PET-OMat-S (machine-learned potential) gives Si3C (No. 115) a volume of 14.9 Å³ per atom. DFT (r2SCAN) predicts that Zn2Ba2B6O13 (No. 2) has a nearest neighbours (B–O) of 1.35 Å, a nearest neighbours (Zn–O) of 1.93 Å and a nearest neighbours (Ba–O) of 2.72 Å. DFT (r2SCAN) gives Al8Zn3Sr3 (No. 71) a nearest neighbours (Zn–Al) of 2.60 Å, a nearest neighbours (Al–Al) of 2.72 Å and a nearest neighbours (Sr–Al) of 3.26 Å. DFT (r2SCAN) predicts that Ni2Y2SiC (No. 71) has a states at the Fermi level per eV per atom of its element (Y 4d) of 1.10, a states at the Fermi level per eV per atom of its element (Ni 3d) of 0.64, a states at the Fermi level per eV per atom of its element (Si 3p) of 0.38 and a states at the Fermi level per eV per atom of its element (C 2p) of 0.40. hybrid DFT (HSE06) predicts that a random substitutional alloy of AgGaxAl1−xO2 (x = 0.1) (No. 166) has a calculated band gap of 2.73 eV. DFT (r2SCAN) gives Sn2AuCuSr (No. 119) a permittivity at 633 nm (ε1) of 6.0 and a permittivity at 633 nm (ε2) of 14. r2SCAN+U gives CaPu4O12 (C2/m) a net moment of 0.59 μB per atom. DFT (r2SCAN) predicts that TaNaS2 (No. 194) has a distance to the next valence band of 0.72 eV. r2SCAN+rVV10 gives Pd2S3 (No. 63) an elastic constant (C44) of 5.2 GPa, an elastic constant (C55) of 44.4 GPa and an elastic constant (C66) of 17.8 GPa. DFT (r2SCAN) gives SnZn2Rh3 (No. 164) a volume of 14.4 Å³ per atom. PBEsol+DMFT predicts that NiAs-type titanium monosulphide (uniaxial strain ε = -2.4% along [1-100]) has a calculated band gap of 0.00 eV. r2SCAN + spin-orbit coupling gives free holes in aluminium thiophosphate (No. 23) a Seebeck coefficient at 900 K (doping 1e+18 per cm³) of 766 μV/K, a Seebeck coefficient at 900 K (doping 1e+19 per cm³) of 568 μV/K, a Seebeck coefficient at 900 K (doping 1e+20 per cm³) of 370 μV/K and a Seebeck coefficient at 900 K (doping 1e+21 per cm³) of 175 μV/K. PET-OMat-S (machine-learned potential) predicts that Sn2PdLu (No. 129) has an energy of formation of -0.64 eV per atom. hybrid DFT (HSE06) predicts that Al3P2Sb (P-4m2) has a calculated smallest direct gap of 1.273 eV. r2SCAN+rVV10 predicts that YMgInSe3 (Cmcm) has a field gradient Vzz (In) of 2.17 ×10²¹ V/m², a field gradient's asymmetry (In) of 0.02, a quadrupole coupling size (In) of 40.5 MHz and a highest NQR line (In) of 6.74 MHz. DFT (PBEsol) gives GaRb3P2O8 (No. 12) a bulk modulus of 71 GPa. r2SCAN with HSE06 band edges gives the point defect Vac_O in MgSr2Ge2O7 melilite (2c site (0, 0.5, 0.82)) (remark: further charges may be stable) a unpaired electrons (charge +2) of 0.00, a unpaired electrons (charge +1) of 1 and a unpaired electrons (charge 0) of 0.00. DFT (r2SCAN) predicts that Co4Hf3Ge2Si2 (No. 71) has a volume of 14.1 Å³ per atom. DFT (r2SCAN) gives Y2IrGa (P21/m) a states at the Fermi level of 0.82 per eV per atom. DFT (r2SCAN) predicts that the GaSiAs(001) surface (No. 19) has a surface energy of 0.81 J/m². DFT (r2SCAN) predicts that the olivine-type Mg2SiS4(201) surface (No. 62) (S-terminated, with half a plane of Mg, MgS and S beneath) has a filled surface states above valence top of 0.23 eV and a tensile surface stress averaged over directions of 0.4 N/m. r2SCAN shifted to the HSE06 gap predicts that LiN2HO6 (No. 15) has an onset of direct absorption at 1 per μm of 5.43 eV, a calculated onset above band gap of 0.23 eV, an onset of direct absorption at 10 per μm of 6.08 eV, a direct absorption at 589 nm of 0.00 per μm and an efficiency of an ideal solar cell 0.5 μm thick by direct absorption of 0.0 %. DFT (PBEsol) predicts that La2ZnSi (Fm-3m) has a volume of 24.5 Å³ per atom. DFT (r2SCAN) predicts that Ni21Mg2B6 (No. 225) has a bulk modulus of 220 GPa. DFT (r2SCAN) predicts that Tl6SeO12 (No. 148) has a field gradient Vzz (Tl) of -36.2 ×10²¹ V/m², a field gradient's asymmetry (Tl) of 0.07, a field gradient Vzz (Se) of 0.13 ×10²¹ V/m² and a field gradient's asymmetry (Se) of 0.00. DFT (r2SCAN) gives Ga2Zn2YLa (No. 156) an interband ε2 (0.5 eV) of 3.0, an interband ε2 (0.75 eV) of 38, an interband ε2 (1 eV) of 47, an interband ε2 (1.25 eV) of 40, an interband ε2 (1.5 eV) of 32 and an interband ε2 (2 eV) of 18. DFT (r2SCAN) gives FeTeS (No. 31) an energy above hull of 167 meV/atom, a cohesive energy of 3.50 eV/atom, a density of 6.89 g/cm³ and a formation energy with spin-orbit coupling of -0.195 eV/atom. DFT (r2SCAN) gives ZnRuHfSc (No. 99) a volume of 17.5 Å³ per atom. r2SCAN+U gives VGaF4 (No. 15) an energy above hull of 111 meV/atom and a density of 3.94 g/cm³. r2SCAN+rVV10 gives Cs3SnGe2Br9 (P-3m1) a nearest neighbours (Ge–Br) of 2.74 Å, a nearest neighbours (Sn–Br) of 2.88 Å and a nearest neighbours (Cs–Br) of 3.92 Å. r2SCAN+rVV10 with HSE06 band edges predicts that R-3m Ba3V2O8(0001) on P-3m1 MgAl2C2(0001) has a valence offset (film less substrate) of -4.56 eV and a conduction offset (film less substrate) of -1.75 eV. r2SCAN with HSE06 band edges predicts that the point defect Vac_P in HgP2 (No. 96) (8b (0.02, 0.02, 0.63)) (remark: further charges may be stable) has a zero phonon line (electron capture at charge 0) of 1.07 eV, a relaxation energy (electron capture at charge 0) of 0.22 eV, a mean phonon energy (electron capture at charge 0) of 21 meV, a lower bound on the Huang Rhys factor (electron capture at charge 0) of 10.7, a classical barrier to nonradiative capture (electron capture at charge 0) of 0.81 eV and an emission peak if radiative (electron capture at charge 0) of 0.85 eV.